Crystal; Functional; Remark; Result
P63/mmc WSe2(0001) on Immm Li2PdO2(011); r²SCAN+rVV10; -; "work of separation 0.43 J/m²; shortest distance across 2.64 Å; interface dipole 0.43 eV"
zinc-blende BN(110)/SrMoO4(112) junction; r²SCAN+rVV10; -; "work of separation 0.88 J/m²; shortest distance across 1.48 Å; interface dipole 1.50 eV"
Al3Sc(111) on Sc-terminated ScB2(11−21); r²SCAN+rVV10; -; "work of separation 2.02 J/m²; work of adhesion (at most twice the metal's surface energy) 2.02 J/m²; contact angle 70 degrees; spacing 1.87 Å"
MgB2(0001)/NbSe2(0001) junction; r²SCAN+rVV10; -; "work of separation 1.99 J/m²; shortest distance across 2.46 Å; contact potential -1.47 eV"
Bi2O2Se(101)/RbPrSe2(0001) junction; r²SCAN+rVV10; -; "work of separation 0.27 J/m²; shortest distance across 2.71 Å"
P-62m Pd2Si(11-21) on P42/mnm MgF2(101); r²SCAN+rVV10; this method failed a lab check: work of separation; work of separation 0.45 J/m²
TiN(001) on ZnO(10−10); r²SCAN+rVV10; this method failed a lab check: a work of adhesion's change between two substrates; "work of separation 1.33 J/m²; work of adhesion (at most twice the metal's surface energy) 1.33 J/m²; contact angle 105 degrees"
P-3m1 BaMg2Sb2(0001) on Fm-3m HfO2(111); r²SCAN+rVV10; -; "work of separation 0.667 J/m²; shortest distance across 2.00 Å; interface dipole 0.490 eV"